According to optB86b-vdW, CuCd(SeO₃)₂ (#14) has a volume of the unit cell of 569.2 Å³ and a number of formula units Z of 4.
At the HSE level, ScNiC₂ (#129) shows a cell volume of 80.71 Å³, a number of formula units Z of 2 and a volume per atom of 10.09 Å³.
According to GGA-PBEsol, rock-salt potassium fluoride has a unit cell volume (8 atoms) of 148.2 Å³ and a volume per atom of 18.53 Å³.
According to r²SCAN, ScPb₂NbO₆ (#123) has a unit cell volume (10 atoms) of 134.9 Å³.
At the r²SCAN level, LaRhC2 (Amm2) shows a cell volume V of 120.5 Å³ and a number of atoms in the cell of 8.
According to r2SCAN+rVV10, CsPbI2Br perovskite (P4/mmm) has a volume of the conventional unit cell of 231.8 Å³ and a number of atoms in the cell of 5.
According to r²SCAN, CrFe4Ir4 (I4/mmm) (remark: doubtful) has a cell volume (18 atoms) of 240.4 Å³ and a volume per atom of 13.36 Å³.
At the GGA-PBEsol level, Mg₄Ga₄PN₃ (#107) shows a volume of the conventional unit cell of 345.5 Å³ and a number of atoms in the cell of 24.
According to SOGGA11, ZrTi2WC4 (C2/m) has a volume of the conventional unit cell (Z = 2) of 176.4 Å³.
At the GGA-PBE level, YTa₂B₆ (#191) shows a unit cell volume of 89.73 Å³ and a number of atoms in the cell of 9.
At the r2SCAN+D4 level, InAu₃O₂ (#67) shows a unit cell volume of 449.2 Å³ and a number of atoms in the cell of 24.
At the r2SCAN+rVV10 level, Rh2RuTe6 (Pnma) shows a unit cell volume of 851.4 Å³ and a number of formula units Z of 4.
According to r²SCAN, Zr₇Te (#225) has a unit-cell volume (Z = 4) of 722.6 Å³ and a volume per atom of 22.58 Å³.
At the optB86b-vdW level, FeGaO₃ (gallium ferrite) (#194) (remark: not the ground state) shows a unit cell volume (Z = 2) of 106.3 Å³.
According to GGA-PBEsol, K₂ZrF₆ (potassium hexafluorozirconate) (#162) has a unit-cell volume of 163.1 Å³ and a number of formula units Z of 1.
At the HSE level, CoPd2Ni (P4/mmm) (remark: doubtful: it relaxed to a cell whose proportions differ from the given one's by over 8%) shows a unit cell volume (4 atoms) of 54.90 Å³ and a volume per atom of 13.73 Å³.
At the GGA-PBEsol level, CaBSnN (P4/nmm) shows a volume of the conventional unit cell (Z = 2) of 137.3 Å³.
According to SevenNet-l3i5 (machine-learned potential), CaO₂ (calcium peroxide) (#63) has a unit cell volume (Z = 4) of 173.6 Å³.
According to r²SCAN, Ni₅O₆ (#12) has a volume of the unit cell (Z = 2) of 208.3 Å³ and a volume per atom of 9.470 Å³.
At the GGA-PBE level, Zn₅STe₄ (#160) shows a volume of the unit cell (hexagonal axes) of 833.3 Å³ and a number of formula units Z of 3.
According to r²SCAN, Co25Si9 (P-3) has a unit-cell volume of 364.1 Å³, a number of formula units Z of 1 and a volume per atom of 10.71 Å³.
According to vdW-DF2, HfS₂ (hafnium disulfide) (#166) has a cell volume V (hexagonal axes) of 223.1 Å³, a number of atoms in the cell of 9 and a volume per atom of 24.79 Å³.
At the TM level, GaAl3N3As (Cm) shows a unit cell volume (Z = 2) of 212.5 Å³.
At the r2SCAN+rVV10 level, CuCrTe₄ (#12) shows a cell volume of 305.9 Å³, a number of atoms in the cell of 12 and a volume per atom of 25.49 Å³.
At the PET-OMat-S (machine-learned potential) level, Hf₆ZnAl₅ (#65) shows a conventional cell volume of 448.7 Å³ and a number of formula units Z of 2.
According to PW91, Na3Bi (Fm-3m) has a volume of the unit cell of 457.5 Å³, a number of formula units Z of 4 and a volume per atom of 28.60 Å³.
According to GGA-PBEsol, B11 ZrAg (#129) has a unit cell volume of 77.52 Å³, a number of atoms in the cell of 4 and a volume per atom of 19.38 Å³.
According to SevenNet-l3i5+D3(BJ) (machine-learned potential), Mg₃SSe₂ (#119) has a unit cell volume (12 atoms) of 295.3 Å³.
At the r²SCAN level, BaYAgTe₃ (#63) shows a volume of the unit cell of 786.8 Å³ and a number of atoms in the cell of 24.
According to SevenNet-l3i5 (machine-learned potential), Nb₃TiS₈ (#12) has a cell volume V of 490.9 Å³ and a number of atoms in the cell of 24.
At the PBE+U level, AgCrSiO₄ (#62) shows a conventional cell volume of 326.8 Å³ and a number of atoms in the cell of 28.
At the GGA-PBE level, NiAl₂ (#71) shows a unit cell volume of 81.09 Å³ and a number of atoms in the cell of 6.